## LaAg2Ga2 (No. 139)
SG4 results
cell volume: 203.9 Å³
number of atoms in the cell: 10

## Ta5Mo (C2/m)
PET-OMat-S (machine-learned potential) results
cell volume (Z = 2): 213.7 Å³
volume per atom: 17.81 Å³

## Y2Si3 (Imm2)
r2SCAN results
cell volume: 215.0 Å³
number of atoms in the cell: 10

## NaCuS (No. 194)
HSE03 results
cell volume: 108.5 Å³
number of formula units Z: 2